DFT-r2SCAN predicts that AgLuSe2 in P-3m1, #164 has a principal EFG component Vzz at the Ag site of 0.22 ×10²¹ V/m², an asymmetry parameter of the electric field gradient at Ag of 0.00, a principal EFG component Vzz at the Lu site of -0.82 ×10²¹ V/m², an asymmetry parameter of the electric field gradient at Lu of 0.00, an absolute value of eQV_zz/h at the lutetium nucleus of 69.1 MHz and a max. NQR freq. (Lu) of 14.8 MHz. DFT-r2SCAN gives CuYBaSi3 in Fmmm, #69 a principal EFG component Vzz at the Cu site of 5.06 ×10²¹ V/m², an asymmetry parameter of the electric field gradient at Cu of 0.31, an absolute value of eQV_zz/h at the copper nucleus of 26.9 MHz and a max. NQR freq. (Cu) of 13.7 MHz. DFT-r2SCAN gives YAg5Al7 in Imm2 a principal EFG component Vzz at the Y site of -1.06 ×10²¹ V/m² and an asymmetry parameter of the electric field gradient at Y of 0.83. DFT-r2SCAN predicts that InCu3Pd6 in P2_1/m, #11 has a principal EFG component Vzz at the In site of 0.99 ×10²¹ V/m², an asymmetry parameter of the electric field gradient at In of 0.15, an absolute value of eQV_zz/h at the indium nucleus of 18.4 MHz and a max. NQR freq. (In) of 3.07 MHz. DFT-r2SCAN predicts that LaPd2SnAs in P4/nmm has a principal EFG component Vzz at the As site of -9.53 ×10²¹ V/m², an asymmetry parameter of the electric field gradient at As of 0.00, an absolute value of eQV_zz/h at the arsenic nucleus of 71.7 MHz and a max. NQR freq. (As) of 35.8 MHz. DFT-r2SCAN predicts that HfPt in Pnma has a principal EFG component Vzz at the Hf site of -12.5 ×10²¹ V/m², an asymmetry parameter of the electric field gradient at Hf of 0.91, an absolute value of eQV_zz/h at the hafnium nucleus of 1018 MHz and a max. NQR freq. (Hf) of 199 MHz. DFT-r2SCAN gives TiLaS3 in Pnma, #62 a principal EFG component Vzz at the La site of 2.73 ×10²¹ V/m², an asymmetry parameter of the electric field gradient at La of 0.99, an absolute value of eQV_zz/h at the lanthanum nucleus of 13.6 MHz, a max. NQR freq. (La) of 2.61 MHz, a principal EFG component Vzz at the Ti site of -4.83 ×10²¹ V/m² and an asymmetry parameter of the electric field gradient at Ti of 0.27. DFT-r2SCAN gives In3Pt2MgBa2 in Cm, #8 a principal EFG component Vzz at the Mg site of 2.40 ×10²¹ V/m², an asymmetry parameter of the electric field gradient at Mg of 0.10, an absolute value of eQV_zz/h at the magnesium nucleus of 11.5 MHz and a max. NQR freq. (Mg) of 3.45 MHz. DFT-r2SCAN predicts that Co2Sc5Te in I4/mcm, #140 has a principal EFG component Vzz at the Co site of -3.91 ×10²¹ V/m², an asymmetry parameter of the electric field gradient at Co of 0.79, an absolute value of eQV_zz/h at the cobalt nucleus of 39.7 MHz, a max. NQR freq. (Co) of 7.94 MHz, a principal EFG component Vzz at the Te site of 7.73 ×10²¹ V/m² and an asymmetry parameter of the electric field gradient at Te of 0.00. r2SCAN+U gives CrMgSi2O6 in C2/c, #15 a principal EFG component Vzz at the Mg site of -0.75 ×10²¹ V/m², an asymmetry parameter of the electric field gradient at Mg of 0.22, an absolute value of eQV_zz/h at the magnesium nucleus of 3.60 MHz, a max. NQR freq. (Mg) of 1.07 MHz, a principal EFG component Vzz at the Cr site of 4.73 ×10²¹ V/m² and an asymmetry parameter of the electric field gradient at Cr of 0.85. DFT-r2SCAN predicts that Zn3Ag2La in P6/mmm, #191 has a principal EFG component Vzz at the La site of 4.18 ×10²¹ V/m², an asymmetry parameter of the electric field gradient at La of 0.00, an absolute value of eQV_zz/h at the lanthanum nucleus of 20.8 MHz, a max. NQR freq. (La) of 4.46 MHz, a principal EFG component Vzz at the Ag site of -7.60 ×10²¹ V/m² and an asymmetry parameter of the electric field gradient at Ag of 0.00. r2SCAN+U predicts that HgZnCoF6 in P-31c has a principal EFG component Vzz at the Zn site of 1.69 ×10²¹ V/m², an asymmetry parameter of the electric field gradient at Zn of 0.00, an absolute value of eQV_zz/h at the zinc nucleus of 4.98 MHz, a max. NQR freq. (Zn) of 1.49 MHz, a principal EFG component Vzz at the Co site of 10.0 ×10²¹ V/m² and an asymmetry parameter of the electric field gradient at Co of 0.00. r2SCAN+rVV10 predicts that K2CaZnBi2 in Ibam has a principal EFG component Vzz at the K site of -1.20 ×10²¹ V/m², an asymmetry parameter of the electric field gradient at K of 0.26, an absolute value of eQV_zz/h at the potassium nucleus of 1.75 MHz, a max. NQR freq. (K) of 0.884 MHz, a principal EFG component Vzz at the Ca site of 1.93 ×10²¹ V/m² and an asymmetry parameter of the electric field gradient at Ca of 0.40. r2SCAN+rVV10 gives C21H44LiN3Si2 in P1, #1 a principal EFG component Vzz at the Li site of 0.49 ×10²¹ V/m², an asymmetry parameter of the electric field gradient at Li of 0.92, an absolute value of eQV_zz/h at the lithium nucleus of 0.478 MHz and a max. NQR freq. (Li) of 0.271 MHz. r2SCAN+rVV10 gives Ba2PtGaN in P21/m a principal EFG component Vzz at the Ga site of 12.0 ×10²¹ V/m², an asymmetry parameter of the electric field gradient at Ga of 0.59, an absolute value of eQV_zz/h at the gallium nucleus of 49.5 MHz, a max. NQR freq. (Ga) of 26.2 MHz, a principal EFG component Vzz at the N site of 1.22 ×10²¹ V/m² and an asymmetry parameter of the electric field gradient at N of 0.99. r2SCAN+rVV10 predicts that V3Se4S2 in P-6m2, #187 has a principal EFG component Vzz at the S site of -5.18 ×10²¹ V/m², an asymmetry parameter of the electric field gradient at S of 0.00, an absolute value of eQV_zz/h at the sulfur nucleus of 8.69 MHz and a max. NQR freq. (S) of 4.34 MHz. DFT-r2SCAN gives Ir4RhY5 in P4/mmm, #123 a principal EFG component Vzz at the Rh site of -1.72 ×10²¹ V/m² and an asymmetry parameter of the electric field gradient at Rh of 0.00. DFT-r2SCAN predicts that Au4Sn2GeBi in I4/mmm, #139 has a principal EFG component Vzz at the Bi site of 20.4 ×10²¹ V/m², an asymmetry parameter of the electric field gradient at Bi of 0.00, an absolute value of eQV_zz/h at the bismuth nucleus of 208 MHz and a max. NQR freq. (Bi) of 34.7 MHz. DFT-r2SCAN gives Sn2Pd5La in Immm, #71 a principal EFG component Vzz at the La site of -5.56 ×10²¹ V/m², an asymmetry parameter of the electric field gradient at La of 0.98, an absolute value of eQV_zz/h at the lanthanum nucleus of 27.7 MHz, a max. NQR freq. (La) of 5.32 MHz, a principal EFG component Vzz at the Sn site of -24.0 ×10²¹ V/m² and an asymmetry parameter of the electric field gradient at Sn of 0.10. DFT-r2SCAN gives SnZr2C MAX phase in P6_3/mmc, #194 a principal EFG component Vzz at the C site of 0.13 ×10²¹ V/m² and an asymmetry parameter of the electric field gradient at C of 0.00. DFT-r2SCAN predicts that Ba5Ge2Si in I4/mcm, #140 has a principal EFG component Vzz at the Ge site of 8.98 ×10²¹ V/m², an asymmetry parameter of the electric field gradient at Ge of 0.12, an absolute value of eQV_zz/h at the germanium nucleus of 42.5 MHz, a max. NQR freq. (Ge) of 7.08 MHz, a principal EFG component Vzz at the Si site of 0.52 ×10²¹ V/m² and an asymmetry parameter of the electric field gradient at Si of 0.00. DFT-r2SCAN predicts that MoSc4Si3 in I4/mcm, #140 has a principal EFG component Vzz at the Sc site of -2.53 ×10²¹ V/m², an asymmetry parameter of the electric field gradient at Sc of 0.64, an absolute value of eQV_zz/h at the scandium nucleus of 13.5 MHz, a max. NQR freq. (Sc) of 2.76 MHz, a principal EFG component Vzz at the Mo site of -7.65 ×10²¹ V/m² and an asymmetry parameter of the electric field gradient at Mo of 0.00. DFT-r2SCAN predicts that Ir3Mn in Pmmn, #59 has a principal EFG component Vzz at the Mn site of -0.50 ×10²¹ V/m², an absolute value of eQV_zz/h at the manganese nucleus of 3.99 MHz and a max. NQR freq. (Mn) of 1.17 MHz. r2SCAN+rVV10 predicts that OsOF5 in Pnma, #62 has a principal EFG component Vzz at the O site of -8.40 ×10²¹ V/m², an asymmetry parameter of the electric field gradient at O of 0.00, an absolute value of eQV_zz/h at the oxygen nucleus of 5.20 MHz and a max. NQR freq. (O) of 1.56 MHz.